crystal	space group	method	HSE06 band gap volume deformation potential [eV]	pressure derivative of the HSE06 energy gap [meV per GPa]
ScAl3C3 (scandium aluminum carbide)	Pnma	HSE06, on r2SCAN's cells	0.79	-4.5